| crystal | space group | method | remark | result |
|---|---|---|---|---|
| calcium ferrite-type CaAl2O4 | #62 | HSE06 | - | cell volume (28 atoms) 262.6 Å³ |
| CdF8Mg3 | #47 | PBE | - | volume of the conventional unit cell (12 atoms) 154.2 Å³ |
| actinium nitride | #186 | r2SCAN+rVV10 | - | cell volume V (Z = 2) 98.60 Å³ |
| CuO8P2V | #11 | r²SCAN | - | cell volume 269.8 Å³; number of atoms in the cell 24 |
| AuSbTl | #62 | r²SCAN | - | unit cell volume 320.4 Å³; number of formula units Z 4 |
| F2OSb2Sr2Ti2 | #139 | optB88-vdW | - | unit cell volume 359.9 Å³; number of formula units Z 2 |
| half-Heusler MgCuSb | F-43m | r²SCAN | - | volume of the unit cell 236.8 Å³; number of atoms in the cell 12 |
| B2 CoGa | #221 | r²SCAN | - | unit cell volume 23.30 Å³; number of formula units Z 1 |
| L12 Pd3Y | #221 | r²SCAN | - | conventional cell volume (Z = 1) 68.87 Å³; volume per atom 17.22 Å³ |
| IrS2Te | #12 | HSE06 | - | unit cell volume 169.4 Å³; number of atoms in the cell 8 |
| NaAsTe2 | R3m | PET-MAD-S 1.6+D3(BJ) (machine-learned potential) | - | cell volume (hexagonal axes, 12 atoms) 338.0 Å³ |
| MgCd4S3Te2 | I-4m2 | PBEsol | - | unit cell volume 560.0 Å³; number of formula units Z 2 |
| gamma-dicalcium silicate | - | r2SCAN+rVV10 | - | unit cell volume 379.4 Å³; number of formula units Z 4; volume per atom 13.55 Å³ |
| AgHgLiSe4Si | #82 | Hartree-Fock+SOC | - | volume of the conventional unit cell (Z = 2) 435.9 Å³ |
| Cl4MnNa | #148 | r2SCAN+U | - | unit cell volume (hexagonal axes, 54 atoms) 1374 Å³ |
| CaCm2Te4 | #10 | r2SCAN+rVV10 | - | volume of the conventional unit cell 247.2 Å³; number of atoms in the cell 7 |
| Hf4Ti | #166 | r²SCAN | doubtful | conventional cell volume (hexagonal axes) 324.0 Å³; number of formula units Z 3 |
| Cs2TiI6 | Fm-3m | r2SCAN+rVV10 | - | volume of the conventional unit cell (Z = 4) 1490 Å³ |
| Li2YBiTe4 | P2/m | r²SCAN | - | unit cell volume (Z = 1) 236.3 Å³ |
| Ti2Pt2SiGe | P-4m2 | PET-OMAD-S (machine-learned potential) | - | unit cell volume (6 atoms) 101.6 Å³ |
| CaCl2H2Rb2 | #123 | LDA | - | unit-cell volume (7 atoms) 185.8 Å³ |
| Ba2BiMg2P2SbSr2 | #8 | PBEsol | - | cell volume V (20 atoms) 636.9 Å³ |
| AlZr3 | #25 | r2SCAN+SOC | - | volume of the unit cell 85.82 Å³; number of formula units Z 1; volume per atom 21.46 Å³ |
| CoMg5S6 | #12 | PET-OMat-S (machine-learned potential) | - | unit cell volume 416.1 Å³; number of atoms in the cell 24 |
| LaY4Al5 | P4/mmm | r²SCAN | - | cell volume 242.0 Å³; number of formula units Z 1 |
| ScPb6As7 | R-3 | revTPSS | - | unit cell volume (hexagonal axes, 42 atoms) 1068 Å³; volume per atom 25.44 Å³ |
| S3SbSc | #11 | r2SCAN+D4 | - | unit cell volume (10 atoms) 233.7 Å³ |
| LaSeSrTe | #160 | r2SCAN+rVV10 | - | conventional cell volume (hexagonal axes, Z = 3) 382.8 Å³ |
| tin dioxide | #227 | PBEsol | - | volume of the conventional unit cell (24 atoms) 717.1 Å³ |
| Cd3S5Se2Zn4 | #160 | r²SCAN | - | volume of the conventional unit cell (hexagonal axes) 959.2 Å³; number of atoms in the cell 42; volume per atom 22.84 Å³ |
| MoSe6Sn2 | #148 | rev-vdW-DF2 | - | unit-cell volume (hexagonal axes, Z = 3) 659.3 Å³ |
| Ce3Ge2Pt4Si2 | #71 | PET-OMat-S (machine-learned potential) | - | unit-cell volume (22 atoms) 436.2 Å³; volume per atom 19.83 Å³ |